r²SCAN+rVV10 run on GaS3Y [#160] finished: net magnetic moment = 0.00 μB per formula unit
r²SCAN+U+rVV10 run on F7FeTc [#20] finished: net magnetic moment = 0.00 μB per formula unit
r²SCAN+rVV10 run on IIrLa [#164] finished: net magnetic moment = 0.00 μB per formula unit
r²SCAN run on Co2Hf3Zn3 [#189] finished: net magnetic moment = 0.00 μB per formula unit
PBEsol+U run on Ba3HfMn2O9 [P-3m1] finished: net magnetic moment = 0.00 μB per formula unit
r²SCAN run on Sm3SiS6Cl [P21] (remark: 4f moments left out) finished: net magnetic moment = 0.00 μB per formula unit
r²SCAN run on IrRuNi2Si2 [P4mm] (remark: another spin order may be lower) finished: net magnetic moment = 2.00 μB per formula unit
r²SCAN run on Mg2OS [Pmmn] finished: net magnetic moment = 0.00 μB per formula unit
LAK run on Al7Na2P9Zn2 [#44] finished: net magnetic moment = 0.00 μB per formula unit
r²SCANh run on As16Be7PbSn8 [#82] finished: net magnetic moment = 0.00 μB per formula unit
r²SCAN run on ErMo6S8 [R-3] (remark: 4f moments left out) finished: net magnetic moment = 0.00 μB per formula unit
GGA-PBEsol run on C4Mo2Ti2V [#164] finished: net magnetic moment = 0.00 μB per formula unit
r²SCAN run on Rh2V [#63] finished: net magnetic moment = 0.50 μB per formula unit
r²SCAN+U run on CdMg8Mo15O32 [#8] finished: net magnetic moment = 2.00 μB per formula unit
r²SCAN run on HfLi2O3 [#12] finished: net magnetic moment = 0.00 μB per formula unit
r²SCAN run on Ag6CaO8 [#225] finished: net magnetic moment = 0.00 μB per formula unit
r²SCAN run on Be3Ni8PtSi4 [#221] finished: net magnetic moment = 0.00 μB per formula unit
r²SCAN run on Mg3O4Zn [#221] finished: net magnetic moment = 0.00 μB per formula unit
r²SCAN run on IrSn3Y5 [#193] (remark: the magnetic order is undecided) finished: net magnetic moment = 0.06 μB per formula unit
r²SCAN+rVV10 run on N2SiZn [#122] finished: net magnetic moment = 0.00 μB per formula unit
r²SCAN+rVV10 run on Co2FeNi [#12] (remark: another spin order may be lower) finished: net magnetic moment = 7.16 μB per formula unit
r²SCAN run on RbSn3As3 [Cmc21] finished: net magnetic moment = 0.00 μB per formula unit
r²SCAN+rVV10 run on NiSe6SnY2 [#5] finished: net magnetic moment = 0.22 μB per formula unit
r²SCAN+rVV10 run on Mg3SSe2 [#9] finished: net magnetic moment = 0.00 μB per formula unit